Calculated properties

Task: estimate the HSE06+D3(BJ) result for PtTiZrSe6 [P3m1, No. 156].
Answer: cell volume V 191.9 Å³ and number of atoms in the cell 9

Task: estimate the DFT-LDA result for MoRb2F6 [P-3m1, No. 164].
Answer: cell volume V 134.2 Å³ and number of atoms in the cell 9

Task: estimate the DFT (PBEsol) result for ZrNbAl6 [Cmmm].
Answer: cell volume V (Z = 2) 262.8 Å³ and volume per atom 16.42 Å³

Q: What does r2SCAN meta-GGA give for AuAgGd [Pnma, No. 62]?
A: The cell volume V is 264.7 Å³ and the number of atoms in the cell is 12.

Task: estimate the r2SCAN meta-GGA result for perovskite ErLaO3.
Answer: cell volume V (Z = 4) 298.0 Å³ and volume per atom 14.90 Å³

Q: What does r²SCAN+rVV10 give for Ba2Sr2BiSbTe [Pmc21]?
A: The cell volume V is 603.3 Å³ and the number of atoms in the cell is 14.

Task: estimate the DFT (PBE) result for Cu3Ca2O5 [Immm, No. 71].
Answer: cell volume V (Z = 2) 233.4 Å³

Q: What does DFT (PBEsol) give for Sr2CN2I2 [C2/m, No. 12]?
A: The cell volume V is 381.5 Å³ and the number of formula units Z is 2.

Q: What does r2SCAN meta-GGA give for BaScCu8 [R3m]?
A: The cell volume V (hexagonal axes) is 531.0 Å³ and the number of formula units Z is 3.

Task: estimate the PET-OMAD-S (machine-learned potential) result for PtPd2TiSi3Ge [Pm, No. 6].
Answer: cell volume V 121.0 Å³, number of atoms in the cell 8 and volume per atom 15.13 Å³

Task: estimate the optB86b-vdW result for SnSi5C4Ge2 [P3m1, No. 156].
Answer: cell volume V 174.4 Å³ and number of formula units Z 1

Q: What does MACE-MPA-0 (machine-learned potential) give for Ga2Cs2Br3Cl3 [Fmm2, No. 42] (remark: doubtful: it relaxed to a cell whose proportions differ from the given one's by over 8%)?
A: The cell volume V is 1416 Å³, the number of formula units Z is 4 and the volume per atom is 35.41 Å³.

Task: estimate the HSE06 hybrid DFT result for NiRu2GeSi2 [P4/mmm, No. 123].
Answer: cell volume V 73.25 Å³ and number of formula units Z 1

Task: estimate the SCAN result for VWSiGe3 [Amm2, No. 38].
Answer: cell volume V 170.3 Å³ and number of formula units Z 2

Q: What does PBEsol+D3(BJ) give for SrBaSbI [R3m, No. 160]?
A: The cell volume V (hexagonal axes) is 465.2 Å³ and the number of formula units Z is 3.

Q: What does r2SCAN meta-GGA give for CaTi(BO3)2 [R-3]?
A: The cell volume V (hexagonal axes, 30 atoms) is 313.5 Å³.